Computed values

With r2SCAN, we obtain for SrMgIr2Si in P4/nmm a resistivity at 300 K (a) of 24 μΩ cm and a resistivity at 300 K (c) of 6.3 μΩ cm.

Calculations on GdOs2B2 in Fddd with PBEsol yield a resistivity at 300 K (a) of 140 μΩ cm, a resistivity at 300 K (b) of 49 μΩ cm and a resistivity at 300 K (c) of 46 μΩ cm.

Calculations on rhombohedral indium selenide (In3Se2) in R-3m with r2SCAN yield a resistivity at 300 K (a) of 42 μΩ cm and a resistivity at 300 K (c) of 45 μΩ cm.

Calculations on tetragonal intermetallic Ru4RhAl5 in P4/mmm with r2SCAN yield a resistivity at 300 K (a) of 7.9 μΩ cm and a resistivity at 300 K (c) of 12 μΩ cm.

Calculations on tetragonal titanium aluminum carbide (Ti8AlC4) in I4/m with r2SCAN yield a resistivity at 300 K (a) of 87 μΩ cm and a resistivity at 300 K (c) of 29 μΩ cm.